First-principles data

| crystal | space group | system | method | remark | result |
|---|---|---|---|---|---|
| BaIn2 | Imma | +1.5% biaxial strain in the (001) plane | r2SCAN+SOC | - | density of states within about 0.2 eV of the Fermi level 0.191 states/eV per atom; energy relative to the unstrained cell 2.877 meV/atom; mean in-plane stress, positive in tension 0.904 GPa |
| ScPd2Sn2 | Pmmn | (103) surface | r2SCAN | - | work function 4.04 eV |
| Hf$_2$Ni$_6$B | Fm$\bar{3}$m | - | r2SCAN | - | density 11.07 g/cm³; mean distance to the nearest neighbour 2.130 Å; lattice constant a 7.560 Å; mean distance from the Ni site to its first shell of neighbours 1.974 Å |
| SnSbAsO6 | P312 | - | SOGGA | - | hole mass (harmonic mean over directions) 0.553 m_e; shear modulus (Hill average) 47.42 GPa; Young's modulus (Hill average) 124.9 GPa; elastic constant C11 248.3 GPa; elastic constant C12 125.0 GPa |
| (212) FeCoPt$_2$ surface | P4/mmm | - | r2SCAN | - | surface energy 2.15 J/m2 |
| Rh (110)/MgSiN$_2$ (010) | - | - | r2SCAN+rVV10 with HSE06 band edges | this method failed a lab check: a barrier's change between two metals on one substrate | electron barrier 3.23 eV; hole barrier 2.35 eV |
| RbLiHfS$_3$ | Cmcm | S interstitial (S$_{\mathrm{i}}$) | HSE06 | - | transition level above valence band (+2/+1) 0.17 eV; transition level below conduction band (+2/+1) 2.34 eV; transition level above valence band (-1/-2) 2.45 eV; transition level below conduction band (-1/-2) 0.06 eV |
| CdMg$_2$S$_2$Se | R3m | - | r2SCAN | without LO-TO splitting | highest zone-center phonon 343 cm-1 |